PdZn15 intermetallic in P-6m2 / r2SCAN meta-GGA / occupation n_4d per Pd atom: 9.6 / occupied Pd 4d band center relative to the Fermi level: -3.72 eV / occupation n_3d per Zn atom: 10 / occupied Zn 3d band center relative to the Fermi level: -8.10 eV
cobalt nickel antimonide (CoNi12Sb3) in P4/mmm / r2SCAN meta-GGA / occupation n_3d per Co atom: 7.7 / occupied Co 3d band center relative to the Fermi level: -2.92 eV / occupation n_3d per Ni atom: 8.9 / occupied Ni 3d band center relative to the Fermi level: -2.15 eV / occupation n_5s per Sb atom: 1.6 / occupied Sb 5s band center relative to the Fermi level: -11.12 eV
scandium hafnium iron telluride (Sc3Hf3FeTe2) in Amm2 / r2SCAN meta-GGA / occupation n_3d per Sc atom: 2.0 / occupied Sc 3d band center relative to the Fermi level: -1.69 eV / occupation n_5d per Hf atom: 3.2 / occupied Hf 5d band center relative to the Fermi level: -1.80 eV / occupation n_3d per Fe atom: 6.8 / occupied Fe 3d band center relative to the Fermi level: -2.19 eV
Mn2Pt9Sn intermetallic in P4/mmm / r2SCAN meta-GGA / occupation n_5p per Sn atom: 2.5 / occupied Sn 5p band center relative to the Fermi level: -5.30 eV
NaHg2F8 in C2/m / r2SCAN+rVV10 / occupation n_5d per Hg atom: 9.3 / occupied Hg 5d band center relative to the Fermi level: -6.40 eV / occupation n_2p per F atom: 5.6 / occupied F 2p band center relative to the Fermi level: -2.96 eV
TiCoNi2 intermetallic in P4/mmm / r2SCAN meta-GGA / occupation n_3d per Ti atom: 3.0 / occupied Ti 3d band center relative to the Fermi level: -2.86 eV / occupation n_3d per Co atom: 7.9 / occupied Co 3d band center relative to the Fermi level: -2.15 eV / occupation n_3d per Ni atom: 8.8 / occupied Ni 3d band center relative to the Fermi level: -2.48 eV
ScMgBi2 intermetallic in R3m / r2SCAN+rVV10 / occupation n_3d per Sc atom: 1.8 / occupied Sc 3d band center relative to the Fermi level: -1.78 eV / occupation n_6s per Bi atom: 1.8 / occupied Bi 6s band center relative to the Fermi level: -10.86 eV / occupation n_6p per Bi atom: 4.1 / occupied Bi 6p band center relative to the Fermi level: -2.41 eV
K2ScHCl6 in C2/m / r2SCAN+rVV10 / occupation n_3p per K atom: 6.0 / centre of gravity of the occupied K 3p states with respect to the top of the valence band: -11.55 eV / occupation n_3d per Sc atom: 1.5 / occupation n_1s per H atom: 0.5 / centre of gravity of the occupied H 1s states with respect to the top of the valence band: -5.76 eV / occupation n_3p per Cl atom: 5.5
V6Mo3Mn intermetallic in P2_1/m / r2SCAN meta-GGA / occupation n_3d per V atom: 3.9 / occupied V 3d band center relative to the Fermi level: -1.58 eV / occupation n_4d per Mo atom: 5.4 / occupied Mo 4d band center relative to the Fermi level: -2.23 eV / occupation n_3d per Mn atom: 5.8 / occupied Mn 3d band center relative to the Fermi level: -2.26 eV
Ba3AgTe2O9 in P-3m1 / r2SCAN meta-GGA / occupation n_4d per Ag atom: 9.7 / occupied Ag 4d band center relative to the Fermi level: -2.80 eV / occupation n_5p per Ba atom: 5.9 / occupied Ba 5p band center relative to the Fermi level: -12.65 eV / occupation n_5s per Te atom: 1.0 / occupied Te 5s band center relative to the Fermi level: -10.01 eV
Fe5Co2 in R-3m / r2SCAN meta-GGA / occupation n_3d per Fe atom: 6.7 / occupied Fe 3d band center relative to the Fermi level: -2.74 eV / occupation n_3d per Co atom: 7.8 / occupied Co 3d band center relative to the Fermi level: -2.70 eV
MgAu2ZnGa intermetallic in P3m1 / r2SCAN meta-GGA / occupation n_4p per Ga atom: 2.8 / occupied Ga 4p band center relative to the Fermi level: -3.39 eV